Calculated properties

## spinel CdCr2Se4 (Fd-3m)
r²SCAN results
vibrational free energy at 50 K: 31 meV atom⁻¹
vibrational free energy at 100 K: 27 meV atom⁻¹
vibrational free energy at 200 K: 8 meV atom⁻¹
vibrational free energy at 298 K: -22 meV atom⁻¹
vibrational free energy at 600 K: -156 meV atom⁻¹
vibrational free energy at 1000 K: -393 meV atom⁻¹

## SnMoO2 (C2/m)
r2SCAN+rVV10 results
abs(m_spin) on Mo (SOC): 1.50 Bohr magnetons

## LaPd6Al4 (P-6m2)
r²SCAN results
ε″ (interband, 0.5 eV): 56
ε″ (interband, 0.75 eV): 49
ε″ (interband, 1 eV): 38
ε″ (interband, 1.25 eV): 30
ε″ (interband, 1.5 eV): 23
ε″ (interband, 2 eV): 13

## BaCaSi (P4/nmm), at 600 kelvin
r²SCAN results
force from third-order IFCs as % of that from second-order IFCs at classical thermal displacements: 25
percentage contribution of four-phonon processes to the scattering of heat-carrying phonons: 27
percentage of κ_lat carried by phonon coherences: 10

## LiMoS2 (P-1)
r²SCAN results
wavenumber of the highest-lying longitudinal polar phonon: 445 cm⁻¹

## Ag3AsO4 (C2/c)
r²SCAN results
root-mean-square displacement of oxygen atoms along a at 298 K: 0.144 angstrom
b-axis RMS displacement of O at 298 K: 0.147 angstrom
root-mean-square displacement of oxygen along the c axis at 298 K: 0.131 angstrom

## CaAl2Si2-type BaMg2As2, Mg_Ba
DD-RSH-CAM results
remark: further charges may be stable
E(0/+2) - E_VBM: 0.09 eV
E_CBM - E(0/+2): 1.74 eV

## amorphous lanthanum zirconium hafnium oxide (La0.8Zr0.13Hf0.07O1.6)
r2SCAN+rVV10 results
remark: a learned potential made the glass
material density: 6.37 g/cm³

## MgTlO6I (P312), at a pressure of 12 GPa
PBEsol results
lowest ω_opt(Γ) (< 0 if imaginary): 69.80 cm⁻¹

## Ti3RuZn2, (101)-oriented film, ≈9-Å-thick layer, film plane {310} in the underlying cubic frame
HSE12s results
work function: 3.79 eV

## TlBa4Bi3O12 (C2/m)
r²SCAN results
ρ × λ (worst axis): 150 ×10⁻¹⁶ Ω m²

## YSc3O6 (P21/m), Co on Sc's site, site 2e at 0.17 0.25 0.59, in the growth that favours it most
r2SCAN with HSE06 band edges results
E_f(q = +2, EF = E_VBM): -0.84 eV
E_f(q = +1, EF = E_VBM): -0.44 eV
E_f(q = 0, EF = E_VBM): 0.70 eV
E_f(q = -1, EF = E_VBM): 2.77 eV
E_f(q = -2, EF = E_VBM): 7.00 eV

## Y3ScO (Pm-3m)
PBEsol results
average DOS within approximately ±0.2 eV of the Fermi level: 1.157 states/eV per atom
Voigt–Reuss–Hill shear modulus: 30.68 GPa
VRH-averaged elastic modulus E: 80.58 GPa
elastic stiffness constant C11: 90.32 GPa
elastic stiffness constant C12: 62.80 GPa
elastic stiffness constant C44: 52.03 GPa

## La3Cu2Sn4 (C2/m)
r²SCAN results
ε′(633 nm): 2.3
ε2 at 633 nm: 15

## monoclinic Al2O3(100) on top of orthorhombic InGaN2(100) [wurtzite (11-20)]
r2SCAN+rVV10 results
interface separation energy: 0.75 J m-2
shortest distance across the interface: 2.04 angstrom
interface dipole barrier: -0.16 eV

## HfCoNiIn (F-43m), Pd substituting for Ni, 1 in 8
PBEsol results
average DOS within approximately ±0.4 eV of the Fermi level: 0.800 states/eV per atom
spin polarization P close to the Fermi level: -5.95 %
total spin moment ms of the cell: 2.828 Bohr magnetons
largest atomic spin magnetic moment: 0.429 Bohr magnetons